Computed values

| Crystal | Space group | Method | Result |
|---|---|---|---|
| CsScS2 | I-42d | r2SCAN+rVV10 | cell volume (16 atoms) 524.2 Å³ |
| GeSi3O8 | C2/m, monoclinic | SevenNet-0 (machine-learned potential) | conventional cell volume 202.2 Å³; number of formula units Z 2; volume per atom 8.426 Å³ |
| YAgSe2 | P-3m1 | r2SCAN | cell volume V 96.38 Å³; number of formula units Z 1; volume per atom 24.09 Å³ |
| NiIrBe3 | I4mm | r2SCAN | cell volume V (Z = 2) 95.60 Å³ |
| Na2NiZnO4 | P2/m, monoclinic | r2SCAN+rVV10 | conventional cell volume 79.46 Å³; number of formula units Z 1 |
| Rb3PoF | Pm-3m, cubic | PET-MAD-S 1.6 (machine-learned potential) | volume of the conventional unit cell 173.6 Å³; number of atoms in the cell 5 |
| CsCl-type CsAu | Pm-3m, cubic | RPBE | cell volume (2 atoms) 98.46 Å³ |
| Cd2Zn2STe3 | Cm | r2SCAN | cell volume V (16 atoms) 471.3 Å³; volume per atom 29.46 Å³ |